When trigonal As₂O₆Sr (space group P-31m, trigonal) is calculated with PBEsol, with HSE06's band energies, the acoustic phonon contribution to electron resistivity (to the nearest 5%) is 0.00 %, the electron transport lifetime τ_tr is 17 fs, the electron mobility μ_e along the most favorable axis, from full electron–phonon matrix elements is 75 cm2/V·s, the magnitude of the thermoelectric power α for electron doping of 10¹⁸ cm⁻³ within that model is 350 μV/K, the DOS effective mass m*_d of electrons with HSE06 band energies is 0.46 mₑ and the in-plane (basal) mobility of electrons in a uniaxial crystal is 75 cm2/V·s.